Simulation summary

Compound  Space group  Case  Method  Remark  Result
hafnon (hafnium silicate)  -  oxygen monovacancy  PBE0  some electrons of v_O(-3) may be the host's own  ε(2-/3-) − Ev 7.09 eV
ordered Hf0.5Zr0.5O2  Pc  strontium-on-hafnium substitution adjacent to a titanium-on-hafnium substitution, ordered mixed crystal  HSE06 hybrid DFT  -  ε(2-/3-) − Ev 4.23 eV; Ec − ε(2-/3-) 1.35 eV; ε(3-/4-) − Ev 5.33 eV; Ec − ε(3-/4-) 0.25 eV
Ba3BrInSe4  I4/mcm  fluorine-on-selenium substitution  r2SCAN+rVV10 with HSE06 band edges  further charges may be stable  ε(+/-) − Ev 1.85 eV; Ec − ε(+/-) 1.30 eV
fluoborite (BF3Mg3O3)  -  oxygen monovacancy  DD-RSH-CAM  further charges may be stable  ε(2+/+) − Ev 5.63 eV; Ec − ε(2+/+) 5.10 eV; ε(+/0) − Ev 6.12 eV; Ec − ε(+/0) 4.60 eV; ε(0/-) − Ev 9.17 eV; Ec − ε(0/-) 1.56 eV